r2SCAN meta-GGA predicts that tetragonal Hf₂TiCN₂ in I4/mmm, No. 139 has a volume of the unit cell (12 atoms) of 134.5 Å³. SevenNet-l3i5 (machine-learned potential) predicts that CrCu3 in Pm-3m (remark: not the ground state) has a cell volume V of 50.04 Å³, a number of atoms in the cell of 4 and a volume per atom of 12.51 Å³. r2SCAN+D3(BJ) gives triclinic MoOBr₄ in P1, No. 1 a unit cell volume of 157.3 Å³ and a number of atoms in the cell of 6. PBE+D3(BJ) gives hexagonal NbSSe in P6̄m2, No. 187 a cell volume V of 119.5 Å³, a number of formula units Z of 2 and a volume per atom of 19.92 Å³. PET-OMat-S (machine-learned potential) predicts that monoclinic CoPt₂Ni₃ in C2/m, No. 12 has a unit cell volume (12 atoms) of 151.8 Å³ and a volume per atom of 12.65 Å³. PET-OMat-S (machine-learned potential) gives trigonal ordered In₀.₅Ga₀.₅Sb in P3m1, No. 156 a cell volume of 133.5 Å³, a number of atoms in the cell of 4 and a volume per atom of 33.36 Å³. r2SCAN meta-GGA gives AgCd2InS4 in Pmn21 a volume of the conventional unit cell of 400.6 Å³ and a number of formula units Z of 2. r2SCAN meta-GGA predicts that trigonal ScZr₂Se₃ in P3̄m1, No. 164 has a volume of the conventional unit cell (6 atoms) of 122.7 Å³. GGA-PBE gives KLiS in F-43m a unit cell volume of 263.4 Å³ and a number of atoms in the cell of 12. GGA-PBE predicts that niningerite (magnesium sulfide) has a unit cell volume (Z = 4) of 142.9 Å³. HISS gives WSiO4 in I41md a conventional cell volume (24 atoms) of 222.3 Å³. MACE-MPA-0+D3(BJ) (machine-learned potential) gives trigonal Cd₃Zn₃SSe₅ in P3m1, No. 156 a cell volume V of 301.9 Å³ and a number of atoms in the cell of 12. optB88-vdW predicts that hexagonal ordered Mo₀.₅W₀.₅S₂ in P6̄m2, No. 187 has a volume of the unit cell of 110.8 Å³, a number of atoms in the cell of 6 and a volume per atom of 18.47 Å³. GGA-PBE predicts that orthorhombic NaInF₄ in Cmc2₁, No. 36 has a conventional cell volume (Z = 4) of 396.7 Å³ and a volume per atom of 16.53 Å³. r2SCAN meta-GGA predicts that orthorhombic MgZr₂O₅ in Cmcm, No. 63 has a volume of the conventional unit cell of 431.3 Å³ and a number of formula units Z of 4. r2SCAN+rVV10 predicts that rhombohedral CsLaIn₂Cl₆ in R3, No. 146 has a unit cell volume (hexagonal axes) of 1024 Å³, a number of formula units Z of 3 and a volume per atom of 34.14 Å³. revPBE+D3(BJ) gives cubic Li₃Cd in Fm3̄m, No. 225 a volume of the unit cell (16 atoms) of 254.1 Å³. r2SCAN meta-GGA predicts that trigonal YAlSi₂ in P3̄m1, No. 164 has a unit cell volume (8 atoms) of 157.4 Å³. DFT-LDA predicts that tetragonal Ga₂AlSb₃ in I4̄m2, No. 119 has a cell volume of 334.5 Å³ and a number of formula units Z of 2. HSE06 hybrid DFT gives rhombohedral Fe₆IrGa in R3̄m, No. 166 a unit cell volume (hexagonal axes, 24 atoms) of 309.3 Å³. GGA-PBEsol predicts that orthorhombic MnFe₅GeGa in Amm2, No. 38 has a unit cell volume of 182.9 Å³, a number of atoms in the cell of 16 and a volume per atom of 11.43 Å³. PET-MAD-S 1.6 (machine-learned potential) gives monoclinic TlRbK₂Cl₄ in P2/m, No. 10 a unit cell volume of 262.8 Å³ and a number of formula units Z of 1. GFN1-xTB (tight binding) gives monoclinic ordered Sn₀.₂₅Si₀.₂₅Ge₀.₅ in Cm, No. 8 a volume of the conventional unit cell (24 atoms) of 605.3 Å³. r2SCAN meta-GGA predicts that RbMn3O6 in Cmcm has a unit cell volume of 584.8 Å³, a number of atoms in the cell of 40 and a volume per atom of 14.62 Å³. r2SCAN meta-GGA gives LaScCu2Ni2 in P-3m1 a volume of the conventional unit cell (Z = 1) of 104.4 Å³. r2SCAN meta-GGA predicts that hexagonal BeMoN₂ in P6₃mc, No. 186 has a unit-cell volume (Z = 2) of 71.52 Å³. GGA-PBEsol gives tetragonal NbTa₂Fe₃ in P4/mmm, No. 123 a conventional cell volume (Z = 1) of 83.24 Å³. GGA-PBEsol predicts that Ba3Sr3S2Se4 in C2 has a unit-cell volume of 751.0 Å³, a number of formula units Z of 2 and a volume per atom of 31.29 Å³. GGA-PBEsol gives monoclinic Ti₈N₃O₂ in C2/m, No. 12 a conventional cell volume of 292.2 Å³, a number of formula units Z of 2 and a volume per atom of 11.24 Å³. r2SCAN meta-GGA predicts that rhombohedral Al₂PbZrO₆ in R3, No. 146 has a unit cell volume (hexagonal axes) of 323.3 Å³ and a number of atoms in the cell of 30. r2SCAN meta-GGA gives rhombohedral CaCu₃S₃ in R3̄, No. 148 a unit-cell volume (hexagonal axes) of 750.5 Å³, a number of formula units Z of 6 and a volume per atom of 17.87 Å³. r2SCAN+U gives rhombohedral cerium oxyfluoride (CeOF) in R3̄m, No. 166 a unit cell volume (hexagonal axes, Z = 6) of 278.5 Å³ and a volume per atom of 15.47 Å³.